chalcopyrite AgAlSe2 (I-42d) by PBE+D4 -> conventional cell volume 389.7 Å³, number of atoms in the cell 16
YMn2As2 (P-3m1, trigonal) by r²SCAN -> volume of the conventional unit cell 101.1 Å³, number of formula units Z 1
orthorhombic tantalum(V) nitride by r²SCAN -> cell volume V (Z = 4) 409.0 Å³, volume per atom 12.78 Å³
Na$_3$Cu$_3$P$_2$Se$_7$S (#1) by PET-OMat-S+D3(BJ) (machine-learned potential) -> unit cell volume 353.0 Å³, number of formula units Z 1
rock-salt tantalum monocarbide by revPBE -> volume of the unit cell (8 atoms) 90.48 Å³
yttrium oxyiodide (YOI) (#129) by r²SCAN+D3(BJ) -> unit cell volume (6 atoms) 141.9 Å³
lanthanum lutetium aluminum oxide LaLuAl$_2$O$_6$ (#155) by SevenNet-l3i5 (machine-learned potential) -> conventional cell volume (hexagonal axes, Z = 3) 319.5 Å³
CsBa$_2$La$_4$Al$_3$Ti$_2$Ta$_2$O$_{22}$ (#14) by r²SCAN -> volume of the unit cell 933.1 Å³, number of formula units Z 2
ordered PbHf$_{0.5}$Ti$_{0.5}$O$_3$ (#225) by r²SCAN -> unit cell volume 518.3 Å³, number of atoms in the cell 40, volume per atom 12.96 Å³
YLu$_2$Ag$_3$ intermetallic (#123) by SevenNet-l3i5 (machine-learned potential) -> unit cell volume (Z = 1) 139.4 Å³, volume per atom 23.24 Å³
ordered Ge$_{0.75}$Si$_{0.25}$O$_2$ (#65) by rigid-ion Morse (force field) -> unit cell volume 219.4 Å³, number of atoms in the cell 24
lead tantalum oxide Pb$_2$TaO$_4$ (#139) by MACE-MPA-0 (machine-learned potential) -> unit cell volume (Z = 2) 222.7 Å³
Ni$_6$Ag$_2$SnPb$_{11}$ intermetallic (#6) by HSE12 -> unit cell volume (Z = 1) 442.0 Å³
LuYMg$_6$ intermetallic (#123) by PET-OMAD-S (machine-learned potential) -> volume of the conventional unit cell (Z = 1) 194.6 Å³
titanium tungsten nitride TiWN$_2$ (#141) by PBEsol -> volume of the conventional unit cell (Z = 4) 153.8 Å³
calcium copper silicide CaCuSi$_3$ (#107) by r²SCAN+SOC -> unit-cell volume 168.5 Å³, number of formula units Z 2
YSc2GaO (P4/mmm) by r²SCAN+rVV10 -> volume of the unit cell 88.77 Å³, number of atoms in the cell 5
MgZnGa$_2$Al$_2$Te$_2$Se$_6$ (#1) by r²SCAN+rVV10 -> unit cell volume 365.7 Å³, number of formula units Z 1
potassium silver oxide KAgO$_2$ (#12) by r²SCAN -> cell volume 130.1 Å³, number of atoms in the cell 8
RhPd$_3$Zn$_4$ intermetallic (#123) by vdW-DF-C09 -> volume of the unit cell 107.7 Å³, number of atoms in the cell 8
Si$_3$GeSn$_2$ (#119) by PBEsol+SOC -> volume of the unit cell (12 atoms) 302.7 Å³
TaSi$_2$C$_3$ (#156) by PBE -> unit-cell volume 141.3 Å³, number of formula units Z 2
SnB$_2$Se$_4$ (#97) by rMS-RPBEl -> unit cell volume 310.3 Å³, number of formula units Z 2
CsHgBrCl$_2$ (#11) by HSE06 (remark: doubtful: it relaxed to a cell whose proportions differ from the given one's by over 8%) -> volume of the unit cell (Z = 2) 426.0 Å³
cesium gold sulfide CsAuS$_3$ (#15) by r²SCAN+rVV10 -> unit cell volume 562.6 Å³, number of formula units Z 4, volume per atom 28.13 Å³
GdCI (C2/m) by r²SCAN+rVV10 -> volume of the conventional unit cell (Z = 4) 301.8 Å³
FeIr$_3$Rh intermetallic (#8) by r²SCAN (remark: not the ground state) -> cell volume V 137.9 Å³, number of formula units Z 2
MgZn$_5$S$_3$Te$_3$ (#157) by PBEsol -> unit-cell volume 289.1 Å³, number of atoms in the cell 12
Na6O(SO3)(SO4) (P3m1) by r²SCAN -> cell volume (Z = 1) 222.1 Å³, volume per atom 13.88 Å³
AgSbS (#12) by revTPSS -> volume of the unit cell 275.4 Å³, number of formula units Z 4
Ba2FeNbO6 (P4/mmm) by PBEsol -> unit cell volume (10 atoms) 131.8 Å³
platinum antimonide Pt$_2$Sb (#139) by r²SCAN -> cell volume V (Z = 2) 116.3 Å³